r2SCAN+rVV10 gives SnCF$_{8}$ (space group P$\bar{4}$2$_{1}$m, #113) a density ρ of 3.71 g/cm³, an energy relative to competing phases of 7 meV per atom and an energy of cohesion of 4.17 eV atom⁻¹.
r2SCAN meta-GGA gives Y4Te3SeS3 (space group C2) a density ρ of 4.844 g/cm³, a mean distance to the closest neighbouring atom of 2.762 angstrom, an a of 6.800 angstrom, a b of 13.91 angstrom, a length of lattice vector c of 6.816 angstrom and a β angle of the conventional unit cell of 103.8 degrees.
r2SCAN meta-GGA gives In$_{4}$AlP$_{4}$Bi (space group Imm2, #44) a density ρ of 5.090 g/cm³, a mean distance to the closest neighbouring atom of 2.554 angstrom, an a of 4.219 angstrom, a b of 4.219 angstrom, a length of lattice vector c of 30.02 angstrom and an average of the 4 shortest interatomic distances from the Al site of 2.434 angstrom.
r2SCAN meta-GGA predicts that LuIrO4 (space group C2/m) has a density ρ of 9.99 g/cm³, an energy relative to competing phases of -4 meV per atom and an energy of cohesion of 5.91 eV atom⁻¹.
a learned potential gives a-Ge$_{19}$As$_{30}$Se$_{14.8}$S$_{36.2}$ a density ρ of 3.469 g/cm³, an atomic number density ρ$_{0}$ of 35.072 atoms/nm³ and an average coordination number Z of 2.686.
r2SCAN+rVV10 gives amorphous 67.5TiO$_{2}$·16.6Al$_{2}$O$_{3}$·15.9La$_{2}$O$_{3}$ (remark: a learned potential made the glass) a density ρ of 4.459 g/cm³, a Young's modulus E of 112.777 GPa, an average cation coordination number of 5.741, a mean nearest-neighbour bond distance of 2.095 angstrom and a formation energy per atom of -3.432 eV atom⁻¹.
DFT (PBEsol) gives InGa$_{5}$Sb$_{29}$ (space group P3m1, #156) a density ρ of 6.45 g/cm³, an energy relative to competing phases of 27 meV per atom and a density of states at the Fermi level of 0.25 per eV per atom.
r2SCAN+rVV10 gives AgCd2InSe4 (space group I-42m) a density ρ of 5.66 g/cm³, an energy relative to competing phases of 1 meV per atom and an energy of cohesion of 3.02 eV atom⁻¹.
r2SCAN meta-GGA gives Mn$_{3}$GaVSe$_{8}$ (space group R3m, #160) a density ρ of 5.25 g/cm³, an energy relative to competing phases of 39 meV per atom and an energy of cohesion of 3.63 eV atom⁻¹.
r2SCAN+rVV10 gives In$_{23}$MoAs$_{7}$Te$_{24}$Se (space group Cm, #8) a density ρ of 5.67 g/cm³, an energy relative to competing phases of 65 meV per atom and an energy of cohesion of 3.05 eV atom⁻¹.
r2SCAN meta-GGA predicts that CsCl-type ZrRu has a density ρ of 9.22 g/cm³, an energy relative to competing phases of -218 meV per atom, an energy of cohesion of 6.71 eV atom⁻¹ and a density of states at the Fermi level of 0.23 per eV per atom.
r2SCAN+rVV10 gives InGeTe (space group P3m1) a density ρ of 6.65 g/cm³, an energy relative to competing phases of 316 meV per atom, an energy of cohesion of 3.03 eV atom⁻¹ and a density of states at the Fermi level of 0.50 per eV per atom.
r2SCAN+rVV10 predicts that CuZn$_{3}$InS$_{5}$ (space group P1, #1) has a density ρ of 4.45 g/cm³, an energy relative to competing phases of 11 meV per atom and an energy of cohesion of 3.55 eV atom⁻¹.
r2SCAN+rVV10 predicts that amorphous Si53Al40Ba7 oxynitride with 10% N (remark: a learned potential made the glass) has a density ρ of 2.941 g/cm³, a Young's modulus E of 93.354 GPa, an average cation coordination number of 4.396, a mean nearest-neighbour bond distance of 1.862 angstrom and a formation energy per atom of -2.871 eV atom⁻¹.
DFT (PBEsol) predicts that Pd$_{5}$AuInSb (space group Amm2, #38) has a density ρ of 12.44 g/cm³, a mean distance to the closest neighbouring atom of 2.767 angstrom, an a of 4.654 angstrom, a b of 5.713 angstrom, a length of lattice vector c of 9.697 angstrom and an average bond length from Pd to its 12 closest atoms of 2.836 angstrom.
r2SCAN+U predicts that Ti2RuO6 (space group P-421m) has a density ρ of 5.14 g/cm³ and an energy relative to competing phases of 29 meV per atom.